Computed values

Crystal, Space group, Method, Result
Li2MnSiO4, Pmn21, r2SCAN+U, principal component of the electric field gradient at the lithium site -0.032 ×10²¹ V/m²; (V_xx − V_yy)/V_zz at the Li site 0.50; magnitude of the Li quadrupole coupling constant 0.031 MHz; highest NQR transition frequency for Li 0.016 MHz; principal component of the electric field gradient at the manganese site -3.42 ×10²¹ V/m²; (V_xx − V_yy)/V_zz at the Mn site 0.51
AgNiS2, R-3m, r2SCAN, principal component of the electric field gradient at the silver site -19.2 ×10²¹ V/m²; (V_xx − V_yy)/V_zz at the Ag site 0.00; principal component of the electric field gradient at the nickel site 2.23 ×10²¹ V/m²; (V_xx − V_yy)/V_zz at the Ni site 0.00; magnitude of the Ni quadrupole coupling constant 8.73 MHz; highest NQR transition frequency for Ni 4.37 MHz
Fr2NiBr5, I4mm, r2SCAN+U+rVV10, principal component of the electric field gradient at the francium site 13.9 ×10²¹ V/m²; (V_xx − V_yy)/V_zz at the Fr site 0.01; principal component of the electric field gradient at the nickel site 2.88 ×10²¹ V/m²; (V_xx − V_yy)/V_zz at the Ni site 0.00; magnitude of the Ni quadrupole coupling constant 11.3 MHz; highest NQR transition frequency for Ni 5.63 MHz
Rb5KBr6, C2/m, r2SCAN+rVV10, principal component of the electric field gradient at the potassium site -0.038 ×10²¹ V/m²; (V_xx − V_yy)/V_zz at the K site 0.39; magnitude of the K quadrupole coupling constant 0.056 MHz; highest NQR transition frequency for K 0.029 MHz
GaSeCl, Pmn21, r2SCAN+rVV10, principal component of the electric field gradient at the gallium site -3.11 ×10²¹ V/m²; (V_xx − V_yy)/V_zz at the Ga site 0.57; magnitude of the Ga quadrupole coupling constant 12.9 MHz; highest NQR transition frequency for Ga 6.77 MHz; principal component of the electric field gradient at the selenium site -15.3 ×10²¹ V/m²; (V_xx − V_yy)/V_zz at the Se site 0.10
double perovskite La2NiTiO6, -, r2SCAN+U, principal component of the electric field gradient at the lanthanum site -11.0 ×10²¹ V/m²; (V_xx − V_yy)/V_zz at the La site 0.40; magnitude of the La quadrupole coupling constant 55.0 MHz; highest NQR transition frequency for La 11.6 MHz; principal component of the electric field gradient at the nickel site 0.141 ×10²¹ V/m²; (V_xx − V_yy)/V_zz at the Ni site 0.39
HfZr2NbN, P4/mmm, r2SCAN, principal component of the electric field gradient at the hafnium site -32.2 ×10²¹ V/m²; (V_xx − V_yy)/V_zz at the Hf site 0.00; magnitude of the Hf quadrupole coupling constant 2621 MHz; highest NQR transition frequency for Hf 562 MHz; principal component of the electric field gradient at the zirconium site -11.2 ×10²¹ V/m²; (V_xx − V_yy)/V_zz at the Zr site 0.00
Ce2O(CN2)2, C2/c, r2SCAN, principal component of the electric field gradient at the carbon site -4.11 ×10²¹ V/m²; (V_xx − V_yy)/V_zz at the C site 0.07; principal component of the electric field gradient at the oxygen site -0.97 ×10²¹ V/m²; (V_xx − V_yy)/V_zz at the O site 0.34; magnitude of the O quadrupole coupling constant 0.601 MHz; highest NQR transition frequency for O 0.176 MHz
SrPd2As2, P4/nmm, r2SCAN, principal component of the electric field gradient at the strontium site 0.14 ×10²¹ V/m²; (V_xx − V_yy)/V_zz at the Sr site 0.00; magnitude of the Sr quadrupole coupling constant 1.06 MHz; highest NQR transition frequency for Sr 0.177 MHz
CaSc2Se4, Cmcm, r2SCAN, principal component of the electric field gradient at the calcium site 2.59 ×10²¹ V/m²; (V_xx − V_yy)/V_zz at the Ca site 0.30; magnitude of the Ca quadrupole coupling constant 2.56 MHz; highest NQR transition frequency for Ca 0.543 MHz; principal component of the electric field gradient at the scandium site -1.89 ×10²¹ V/m²; (V_xx − V_yy)/V_zz at the Sc site 0.25
KSbSiS4, P21/c, r2SCAN+rVV10, principal component of the electric field gradient at the potassium site 1.17 ×10²¹ V/m²; (V_xx − V_yy)/V_zz at the K site 0.40; magnitude of the K quadrupole coupling constant 1.70 MHz; highest NQR transition frequency for K 0.872 MHz; principal component of the electric field gradient at the antimony site -14.8 ×10²¹ V/m²; (V_xx − V_yy)/V_zz at the Sb site 0.09
Tl2ZnSiTe4, I-42m, r2SCAN+rVV10, principal component of the electric field gradient at the silicon site 0.014 ×10²¹ V/m²; (V_xx − V_yy)/V_zz at the Si site 0.00; principal component of the electric field gradient at the tellurium site 38.1 ×10²¹ V/m²; (V_xx − V_yy)/V_zz at the Te site 0.36
Sr4LaZn5, P4/mmm, r2SCAN, principal component of the electric field gradient at the lanthanum site 4.16 ×10²¹ V/m²; (V_xx − V_yy)/V_zz at the La site 0.00; magnitude of the La quadrupole coupling constant 20.7 MHz; highest NQR transition frequency for La 4.44 MHz
LaNiAl4Ge2, R-3m, r2SCAN, principal component of the electric field gradient at the lanthanum site 1.11 ×10²¹ V/m²; (V_xx − V_yy)/V_zz at the La site 0.00; magnitude of the La quadrupole coupling constant 5.52 MHz; highest NQR transition frequency for La 1.18 MHz; principal component of the electric field gradient at the nickel site -1.43 ×10²¹ V/m²; (V_xx − V_yy)/V_zz at the Ni site 0.00
LaNi4Pd, Cmmm, r2SCAN, principal component of the electric field gradient at the lanthanum site 8.26 ×10²¹ V/m²; (V_xx − V_yy)/V_zz at the La site 0.04; magnitude of the La quadrupole coupling constant 41.2 MHz; highest NQR transition frequency for La 8.82 MHz; principal component of the electric field gradient at the palladium site -13.0 ×10²¹ V/m²; (V_xx − V_yy)/V_zz at the Pd site 0.66
Ba2ThUS6, P21/c, r2SCAN+rVV10, principal component of the electric field gradient at the barium site -5.00 ×10²¹ V/m²; (V_xx − V_yy)/V_zz at the Ba site 0.15; magnitude of the Ba quadrupole coupling constant 28.5 MHz; highest NQR transition frequency for Ba 14.3 MHz; principal component of the electric field gradient at the thorium site -4.32 ×10²¹ V/m²; (V_xx − V_yy)/V_zz at the Th site 0.90
Y3Rh2Ge4, C2/m, r2SCAN, principal component of the electric field gradient at the rhodium site 5.16 ×10²¹ V/m²; (V_xx − V_yy)/V_zz at the Rh site 0.70
BaPdPtAu3, P-6m2, r2SCAN, principal component of the electric field gradient at the barium site 11.6 ×10²¹ V/m²; (V_xx − V_yy)/V_zz at the Ba site 0.00; magnitude of the Ba quadrupole coupling constant 66.4 MHz; highest NQR transition frequency for Ba 33.2 MHz; principal component of the electric field gradient at the palladium site -6.81 ×10²¹ V/m²; (V_xx − V_yy)/V_zz at the Pd site 0.00
LaAu, Pnma, r2SCAN, principal component of the electric field gradient at the lanthanum site 9.18 ×10²¹ V/m²; magnitude of the La quadrupole coupling constant 45.7 MHz; highest NQR transition frequency for La 9.78 MHz
cubic Pr2O3, -, r2SCAN, principal component of the electric field gradient at the oxygen site 1.22 ×10²¹ V/m²; (V_xx − V_yy)/V_zz at the O site 0.83; magnitude of the O quadrupole coupling constant 0.757 MHz; highest NQR transition frequency for O 0.206 MHz
KFeTiS3, Cmcm, r2SCAN, principal component of the electric field gradient at the potassium site 1.34 ×10²¹ V/m²; (V_xx − V_yy)/V_zz at the K site 0.95; magnitude of the K quadrupole coupling constant 1.96 MHz; highest NQR transition frequency for K 1.12 MHz; principal component of the electric field gradient at the iron site 3.67 ×10²¹ V/m²; (V_xx − V_yy)/V_zz at the Fe site 0.86
C3H5N4NaO6, P21/c, r2SCAN+rVV10, principal component of the electric field gradient at the sodium site 0.70 ×10²¹ V/m²; (V_xx − V_yy)/V_zz at the Na site 0.70; magnitude of the Na quadrupole coupling constant 1.77 MHz; highest NQR transition frequency for Na 0.953 MHz
TlCrAsO6, C2, r2SCAN, principal component of the electric field gradient at the arsenic site 5.61 ×10²¹ V/m²; (V_xx − V_yy)/V_zz at the As site 0.12; magnitude of the As quadrupole coupling constant 42.2 MHz; highest NQR transition frequency for As 21.1 MHz
Sr2NiZn, R3m, r2SCAN+rVV10, principal component of the electric field gradient at the nickel site 2.59 ×10²¹ V/m²; (V_xx − V_yy)/V_zz at the Ni site 0.00; magnitude of the Ni quadrupole coupling constant 10.1 MHz; highest NQR transition frequency for Ni 5.06 MHz; principal component of the electric field gradient at the zinc site 6.30 ×10²¹ V/m²; (V_xx − V_yy)/V_zz at the Zn site 0.00
U6Fe16Si7C, Fm-3m, r2SCAN, principal component of the electric field gradient at the carbon site 0.00 ×10²¹ V/m²
Ca2Pd3InGe4, P-4m2, r2SCAN, principal component of the electric field gradient at the calcium site 1.53 ×10²¹ V/m²; (V_xx − V_yy)/V_zz at the Ca site 0.19; magnitude of the Ca quadrupole coupling constant 1.51 MHz; highest NQR transition frequency for Ca 0.321 MHz; principal component of the electric field gradient at the indium site -3.64 ×10²¹ V/m²; (V_xx − V_yy)/V_zz at the In site 0.00
NaCuBr4, P21/c, r2SCAN+rVV10, principal component of the electric field gradient at the sodium site 0.59 ×10²¹ V/m²; (V_xx − V_yy)/V_zz at the Na site 0.93; magnitude of the Na quadrupole coupling constant 1.49 MHz; highest NQR transition frequency for Na 0.845 MHz; principal component of the electric field gradient at the copper site -11.5 ×10²¹ V/m²; (V_xx − V_yy)/V_zz at the Cu site 0.06
GdBiCu2O2S2, P4mm, r2SCAN, principal component of the electric field gradient at the gadolinium site 7.08 ×10²¹ V/m²; (V_xx − V_yy)/V_zz at the Gd site 0.00; magnitude of the Gd quadrupole coupling constant 218 MHz; highest NQR transition frequency for Gd 109 MHz; principal component of the electric field gradient at the bismuth site -17.1 ×10²¹ V/m²; (V_xx − V_yy)/V_zz at the Bi site 0.00
Fr2In2As2O, C2/m, r2SCAN+rVV10, principal component of the electric field gradient at the arsenic site 6.13 ×10²¹ V/m²; (V_xx − V_yy)/V_zz at the As site 0.94; magnitude of the As quadrupole coupling constant 46.1 MHz; highest NQR transition frequency for As 26.2 MHz; principal component of the electric field gradient at the oxygen site 11.1 ×10²¹ V/m²; (V_xx − V_yy)/V_zz at the O site 0.11
Cu5Mn2O2(PO4)4, C2, r2SCAN+U, principal component of the electric field gradient at the manganese site -4.08 ×10²¹ V/m²; (V_xx − V_yy)/V_zz at the Mn site 0.51; magnitude of the Mn quadrupole coupling constant 32.5 MHz; highest NQR transition frequency for Mn 9.32 MHz
CeVOTe2, C2/m, r2SCAN, principal component of the electric field gradient at the oxygen site 1.87 ×10²¹ V/m²; (V_xx − V_yy)/V_zz at the O site 0.09; magnitude of the O quadrupole coupling constant 1.16 MHz; highest NQR transition frequency for O 0.347 MHz
ZnSiF6, P-31c, r2SCAN, principal component of the electric field gradient at the fluorine site 14.8 ×10²¹ V/m²; (V_xx − V_yy)/V_zz at the F site 0.21